* Ag3CrBr2Cl6 (space group C2/m, no. 12): r2SCAN+U formation energy -0.76 eV/atom
* PTeO5 (space group Pnma, no. 62): r²SCAN formation energy -1.58 eV/atom
* PbGeO4 (space group Pnc2, no. 30): GGA-PBEsol formation energy -1.23 eV/atom
* BaIn2AgZn (space group I4mm, no. 107): optB88-vdW formation energy -0.35 eV/atom
* HfCuAl (space group P-6m2, no. 187): HSE06 formation energy -0.36 eV/atom
* Zn6FeRhO9 (space group P6_3/mmc, no. 194): r2SCAN+U formation energy -1.59 eV/atom
* Ti2SiCrC4 (space group P3m1): MACE-MPA-0 (machine-learned potential) formation energy -0.01 eV/atom
* Co2Mn0.75Ta0.25Al (space group Fm-3m), random alloy: r²SCAN formation energy -0.40 eV/atom
* AuIr2S4 (space group Fd-3m, no. 227): r²SCAN formation energy -0.39 eV/atom
* Ca2Co3Au (space group R-3m): r2SCAN+rVV10 formation energy -0.09 eV/atom
* NiGaF5 (space group C2/c): r2SCAN+U formation energy -2.58 eV/atom
* KLi2CeI6 (space group R3, no. 146): r2SCAN+U formation energy -1.56 eV/atom
* Mn2Fe (space group I4/mmm, no. 139): r²SCAN formation energy 0.08 eV/atom
* LaY2In3 (space group P4/mmm, no. 123): WC formation energy -0.55 eV/atom
* ScAsSe (space group P4/nmm, no. 129): r²SCAN formation energy -1.39 eV/atom
* TmPtGe2 (space group Immm, no. 71): r²SCAN formation energy -0.90 eV/atom
* Y6Sn2AsTe3 (space group C2/m): r2SCAN+rVV10 formation energy -1.45 eV/atom
* ZrRhAu (space group I4mm, no. 107): GGA-PBEsol formation energy -0.68 eV/atom
* TiTa3Ni12 (space group P4/mmm, no. 123): r²SCAN formation energy -0.36 eV/atom
* La4Ga3Si (space group Pmm2): r²SCAN formation energy -0.73 eV/atom
* GeMo7S16 (space group Cm, no. 8): r2SCAN+D4 formation energy -0.78 eV/atom
* TlMn2O4 (space group C2/c, no. 15): r2SCAN+U formation energy -1.61 eV/atom
* K2Cr2PuS6 (space group C2/m): r²SCAN formation energy -1.44 eV/atom
* Ru2Sn3 (space group I-42m, no. 121): r²SCAN formation energy 0.03 eV/atom
* CaLa5P6 (space group C2/m, no. 12): r2SCAN+rVV10 formation energy -1.67 eV/atom
* Cr3Mo3Si2 (space group R-3, no. 148), superlattice with 2/2 periodicity: GGA-PBEsol formation energy -0.34 eV/atom
* LiBaGa3N4 (space group P2/m): r²SCAN formation energy -0.64 eV/atom
* SrZnGa (space group Imm2, no. 44): N12 formation energy -0.30 eV/atom
* Pd2Al (space group P6_3/mmc, no. 194): GGA-PBEsol formation energy -0.78 eV/atom
* Y3CN (space group P3m1, no. 156): r²SCAN formation energy -0.99 eV/atom
* Li2CaMg2Si2 (space group R-3m, no. 166): r²SCAN formation energy -0.36 eV/atom
* AgMnInTe3 (space group P1, no. 1): HSE06 formation energy -0.51 eV/atom